First-principles data

ScRuSn [I4/mmm] / r2SCAN / DOS at the Fermi level: 0.27 per eV per atom
LaCo2As2 [I4/mmm, #139] / r2SCAN / DOS at the Fermi level: 0.50 per eV per atom